Simulation summary

Q: What does r2SCAN + spin-orbit coupling give for p-type conduction in Ag₃In(PO₄)₂ (space group C2/m)?
A: The Seebeck coefficient at 300 K (doping 1e+18 per cm³) is 712 μV/K, the Seebeck coefficient at 300 K (doping 1e+19 per cm³) is 514 μV/K, the Seebeck coefficient at 300 K (doping 1e+20 per cm³) is 318 μV/K and the Seebeck coefficient at 300 K (doping 1e+21 per cm³) is 135 μV/K.

Q: What does Boltzmann equation in PET-MAD, on a structure that the potential relaxed and DFT didn't give for CuGaGe2P4 (space group P-42m) (temperature: 300)?
A: The mean lattice thermal conductivity at 300 K by the Boltzmann equation in a learned potential is 39.82 W/(m K), the lattice thermal conductivity in its best direction at 300 K by the Boltzmann equation in a learned potential is 40.46 W/(m K), the lattice thermal conductivity in its worst direction at 300 K by the Boltzmann equation in a learned potential is 38.56 W/(m K), the ratio of the best direction's lattice thermal conductivity to the worst's at 300 K by the Boltzmann equation in a learned potential is 1.05, the mean lattice thermal conductivity with one isotope of each element at 300 K by the Boltzmann equation in a learned potential is 42.25 W/(m K) and the mean width of the phonons, as a share of their frequency, at 300 K by the Boltzmann equation in a learned potential is 0.83 %.

Q: What does DFT (r2SCAN) give for BaPd₂Ge₃ (space group Cmcm)?
A: The electrons per atom (filled shells, Ge 4p) is 2.9 and the band centre from the Fermi level (filled shells, Ge 4p) is -2.83 eV.

Q: What does r2SCAN0 give for SrCaPb₂S₄ (space group Imma)?
A: The calculated band gap is 3.73 eV.

Q: What does DFT (r2SCAN) give for calcium thiosilicate (space group Pnma)?
A: The elastic constant (C11) is 56.5 GPa, the elastic constant (C12) is 35.3 GPa, the elastic constant (C13) is 31.2 GPa, the elastic constant (C22) is 70.0 GPa, the elastic constant (C23) is 34.4 GPa and the elastic constant (C33) is 93.3 GPa.

Q: What does SCAN+rVV10 give for TaZrWMo (space group P4mm)?
A: The density of states within about 0.2 eV of the Fermi level is 1.129 states/eV per atom and the mean Fermi velocity is 4.929 10⁵ m/s.

Task: estimate the r2SCAN+rVV10 result for TlMgPO₄·6H₂O (space group Pmn2₁).
Answer: electrons per atom (filled shells, P 3p) 1.1, band centre from the valence band top (filled shells, P 3p) -4.38 eV, electrons per atom (filled shells, O 2p) 5.1 and band centre from the valence band top (filled shells, O 2p) -3.17 eV

Q: What does r2SCAN with HSE06 band edges give for a F(S) center in KTaS₅ (space group P2₁/c) (site 4e at 0.45 0.08 0.05)?
A: The unpaired electrons (charge +1) is 0.00, the unpaired electrons (charge 0) is 1 and the unpaired electrons (charge -1) is 0.00.

Task: estimate the DFT (r2SCAN) result for ZrCuAl₂ (space group P4/mmm).
Answer: states at the Fermi level 0.36 per eV per atom

Task: estimate the r2SCAN+rVV10 result for RbAg2Zn2Br7 (space group R32).
Answer: distance to the next valence band 0.00 eV

Q: What does PBE0 give for K₂Cd₂Si₂O₇ (space group P3̄1m)?
A: The energy of formation is -2.14 eV per atom.

Q: What does r2SCAN+rVV10 give for a (1 0 1)-oriented surface of Ag₂InGaTe₄ (space group I4̄) (Ag termination above Te and Ag, from the bulk band edges)?
A: The surface electron affinity is 4.40 eV.

Q: What does r2SCAN+U give for VWO₄ (space group I4₁md)?
A: The site moments (V) is 1.56 μB and the site moments (W) is 0.50 μB.

Q: What does HSE06+D3(BJ) give for NbBSe (space group R3̄m) (-0.75% uniaxial strain along [1-100])?
A: The density of states within about 0.2 eV of the Fermi level is 0.175 states/eV per atom, the energy relative to the unstrained cell is 0.741 meV/atom and the uniaxial stress, positive in tension is -2.341 GPa.

Q: What does DFT (r2SCAN) give for RaNb₂O₆ (space group P2₁/c)?
A: The mean phonon frequency (Ra) is 73 cm-1, the mean phonon frequency (Nb) is 254 cm-1 and the mean phonon frequency (O) is 419 cm-1.

Task: estimate the DFT (r2SCAN) result for a (1 2 1)-oriented surface of CaRh₃Si₂ (space group Imma).
Answer: work function 4.29 eV

Q: What does hybrid DFT (HSE06) give for a (1 0 0)-oriented surface of Ba₄SrSn₅O₁₅ (space group P4/mmm) (Sn₅O₁₀ termination above Ba₄SrO₅, from the bulk band edges)?
A: The surface electron affinity is 3.89 eV.

Q: What does DFT (r2SCAN) give for KP4N7 (space group Pnma) (at 600 K)?
A: The median free path (heat carriers) is 9.7 nm, the median speed (heat carriers) is 3.7 km/s and the median lifetime (heat carriers) is 2.7 ps.

Task: estimate the r2SCAN with HSE06 band edges result for a v(Sc) center in monoclinic wolframite scandium niobate (in the growth that favours it most) (remark: further charges may be stable).
Answer: formation energy with Fermi level in mid gap 2.68 eV

Q: What does DFT (LDA) give for PbHgS₂ (space group P3m1) (at 2 GPa)?
A: The volume is 27.3 Å³ per atom.

Task: estimate the rVV10 result for C4H12Br4FeN (space group F-43m).
Answer: lowest optical phonon at the zone centre (negative if imaginary) 39.29 cm⁻¹

Task: estimate the DFT (r2SCAN) result for CeMgRuRh (space group Pmmm).
Answer: states at the Fermi level per eV per atom of its element (Ce 5d) 0.33, states at the Fermi level per eV per atom of its element (Ce 4f) 0.35, states at the Fermi level per eV per atom of its element (Ru 4d) 0.56 and states at the Fermi level per eV per atom of its element (Rh 4d) 0.24

Q: What does DFT (r2SCAN) give for Na₂YbGeO₄ (space group I4̄2m) (at 600 K)?
A: The lattice thermal conductivity (a) is 3.3 W/(m K), the lattice thermal conductivity (b) is 3.3 W/(m K) and the lattice thermal conductivity (c) is 2.1 W/(m K).

Task: estimate the hybrid DFT (HSE06) result for a Siᵢ center in silicon.
Answer: metastable transition level above valence band (+2/+1) 0.69 eV, metastable transition level below conduction band (+2/+1) 0.45 eV, metastable transition level above valence band (+1/0) 0.62 eV and metastable transition level below conduction band (+1/0) 0.53 eV